Within PBEsol on HSE06 bands with spin–orbit coupling, Sc3InN4 (space group P4/mmm) (+0.5% uniaxial strain along [001]) (remark: doubtful) is found to have a μ_n (∥ stress, 300 K) of 0.120 cm² V⁻¹ s⁻¹, a hole mobility μ_h at 300 K (averaged over directions) of 175.9 cm² V⁻¹ s⁻¹, a hole mobility parallel to the applied stress at 300 K of 26.42 cm² V⁻¹ s⁻¹ and an average hole mobility perpendicular to the stress at 300 K of 250.6 cm² V⁻¹ s⁻¹.